Simulation summary

| Crystal | Symmetry | Theory | Result |
|---|---|---|---|
| strontium copper tungstate (Sr$_2$CuWO$_6$) | No. 225 | PBE | volume of the unit cell 511.5 Å³; number of atoms in the cell 40 |
| Lu2GaAlO6 | Cm | MACE-MPA-0 (machine-learned potential) | volume of the conventional unit cell 255.5 Å³; number of formula units Z 2 |
| In$_8$AuAg$_3$ | No. 98 | r2SCAN | volume of the unit cell (48 atoms) 1076 Å³ |
| LaAmI4 | C2/c | r²SCAN+rVV10 | unit cell volume (24 atoms) 908.9 Å³ |
| Sn$_2$V | No. 70 | PBEsol | volume of the conventional unit cell (Z = 16) 942.0 Å³ |
| Fe3Pb4 | C2/m | PET-OMat-S (machine-learned potential) | cell volume 301.4 Å³; number of formula units Z 2 |
| ZnMg$_3$O$_4$ | No. 221 | r2SCAN | cell volume V (8 atoms) 75.06 Å³ |
| Pb3GeSe4 | P4/mmm | PBEsol | cell volume 215.0 Å³; number of atoms in the cell 8 |
| Sc2Hf7N10 | C2/m | r2SCAN | unit cell volume 457.5 Å³; number of atoms in the cell 38 |
| In2GeSiO7 | Cm | PBEsol | conventional cell volume (Z = 2) 274.5 Å³; volume per atom 12.48 Å³ |
| Cu$_3$Ir | No. 47 | LDA | unit-cell volume (4 atoms) 47.14 Å³ |
| BiOSe | No. 12 | r²SCAN+D4 | conventional cell volume 244.1 Å³; number of formula units Z 4; volume per atom 20.34 Å³ |
| Sc$_2$LuLaO$_6$ | No. 164 | MACE-MPA-0 (machine-learned potential) | unit cell volume 141.9 Å³; number of atoms in the cell 10 |
| Ti$_{18}$MnMg$_4$LiN$_{24}$ | No. 71 | r2SCAN | unit cell volume 913.9 Å³; number of atoms in the cell 96 |
| V$_4$C$_3$H | No. 166 | r2SCAN | volume of the conventional unit cell (hexagonal axes) 207.4 Å³; number of atoms in the cell 24; volume per atom 8.640 Å³ |
| ScY$_2$LaAs$_4$ | No. 10 | r²SCAN+rVV10 | unit-cell volume 198.0 Å³; number of formula units Z 1; volume per atom 24.75 Å³ |
| AlB3N3Sb | P3m1 | PBE+D3(BJ) | unit cell volume 76.74 Å³; number of formula units Z 1; volume per atom 9.592 Å³ |
| Cs4HClBr2 | P2/m | PBEsol | unit cell volume (8 atoms) 334.3 Å³ |
| hcp elemental silver | No. 194 | PBE | volume of the unit cell (2 atoms) 36.21 Å³ |
| Ni$_{10}$MgCa | No. 47 | r2SCAN | unit-cell volume (12 atoms) 154.9 Å³; volume per atom 12.91 Å³ |
| AlFe$_2$B$_2$ MAB phase | - | r2SCAN | unit cell volume (10 atoms) 90.61 Å³; volume per atom 9.061 Å³ |
| MgCa$_2$TeS$_2$ | No. 71 | SevenNet-0 (machine-learned potential) | unit cell volume 292.1 Å³; number of atoms in the cell 12 |
| GaInAg$_2$F$_6$ | No. 12 | r2SCAN | unit-cell volume (20 atoms) 275.3 Å³ |
| Pb$_2$SbI | No. 156 | PET-OMat-S (machine-learned potential) | cell volume 168.9 Å³; number of atoms in the cell 4 |